Calculated properties

Ir2CoNi5Si8 (Pm) by GFN1-xTB (tight binding) (remark: doubtful: it relaxed to a cell whose proportions differ from the given one's by over 8%) -> volume of the conventional unit cell (Z = 1) 224.6 Å³
TaPb2SiGe4 (P-42m) by PBE -> unit cell volume 224.7 Å³, number of atoms in the cell 8
tetragonal Mn6Rh5Pt5Zn4 (P4/m) by PBE -> unit cell volume 283.2 Å³, number of formula units Z 1
orthorhombic CdZn4Te4Se (Imm2) by r²SCAN+rVV10 -> unit cell volume (20 atoms) 562.0 Å³
orthorhombic MgLaRhSi2 (F222) by PBEsol (remark: doubtful: it relaxed to a cell whose proportions differ from the given one's by over 8%) -> cell volume V 367.5 Å³, number of formula units Z 4
tetragonal TiNiZn5 (P4/mmm) by PBEsol -> unit cell volume (7 atoms) 100.1 Å³
orthorhombic CsAgCdSe2 (Cmme) by r2SCAN -> conventional cell volume 629.6 Å³, number of formula units Z 4, volume per atom 31.48 Å³
orthorhombic CoNiF4 (Cmmm) by PBE (remark: doubtful: the run may have ended in a false, metastable or unconverged electronic or spin state) -> unit cell volume (Z = 2) 140.5 Å³
tetragonal Mg2SbH (P4/nmm) by r2SCAN -> unit cell volume (8 atoms) 142.0 Å³
monoclinic BaPtZnIn (Cm) by SG4 -> volume of the unit cell (Z = 2) 206.4 Å³
CaAg8Zn15Ga8S32 (I-4) by r²SCANh -> unit cell volume 2664 Å³, number of atoms in the cell 128
triclinic Li7NiMo2O10 (P-1) by r2SCAN -> unit cell volume (Z = 2) 352.8 Å³
HfNbCSi (P-3m1) by PBEsol -> cell volume (Z = 2) 115.3 Å³
rhombohedral Ti2CuAl3 (R-3m) by r2SCAN -> cell volume (hexagonal axes) 272.2 Å³, number of atoms in the cell 18, volume per atom 15.12 Å³
rhombohedral La3LuHf4O14 (R-3m) by r²SCANh -> unit cell volume (hexagonal axes, Z = 3) 909.5 Å³
tetragonal CdTe2 (P-421m) by r²SCAN+rVV10 -> conventional cell volume (Z = 2) 199.2 Å³
Cu3In2GaO6 (C2/m) by WC -> cell volume V (Z = 2) 308.6 Å³
tetragonal Pt4Si (I41/amd) by r2SCAN -> volume of the conventional unit cell (Z = 4) 308.8 Å³, volume per atom 15.44 Å³
orthorhombic Sc2SbSe (Pmmn) by r2SCAN -> unit cell volume 187.0 Å³, number of formula units Z 2
rhombohedral LaCo12B6 (R-3m) by r2SCAN -> unit cell volume (hexagonal axes) 569.4 Å³, number of atoms in the cell 57
Rb2BaCaBr6 (Fm-3m) by r²SCAN+rVV10 -> cell volume V 1654 Å³, number of formula units Z 4
monoclinic Nb2V2B3 (C2/m) by HSE06 -> unit cell volume (14 atoms) 169.0 Å³
trigonal Cs3ClBr2 (P-3m1) by MACE-MPA-0 (machine-learned potential) -> volume of the unit cell 284.5 Å³, number of formula units Z 1
Li2Sb (P-62c) by r2SCAN -> unit-cell volume (18 atoms) 356.9 Å³, volume per atom 19.83 Å³
monoclinic MgZnO2 (Cm) by PBE -> volume of the unit cell 196.3 Å³, number of atoms in the cell 16
monoclinic Li2Ge2Se3 (C2/m) by PBEsol -> volume of the conventional unit cell (Z = 2) 325.2 Å³
Mg2SSe (Pmmn) by MACE-MPA-0 (machine-learned potential) -> unit cell volume 154.1 Å³, number of formula units Z 2
TaMoS3Se (P3m1) by SCAN+rVV10 -> unit cell volume 116.5 Å³, number of formula units Z 1
Sc3TiAs4 (R-3m) by r2SCAN -> conventional cell volume (hexagonal axes) 470.4 Å³, number of formula units Z 3
ScAlSe3 (C2/m) by r²SCAN+rVV10 -> volume of the conventional unit cell 501.2 Å³, number of formula units Z 4
tetragonal InLiO (P4/mmm) by PBEsol -> cell volume (Z = 1) 39.67 Å³
orthorhombic V3Fe5Zn2 (Pmma) by r2SCAN -> cell volume 510.0 Å³, number of atoms in the cell 40, volume per atom 12.75 Å³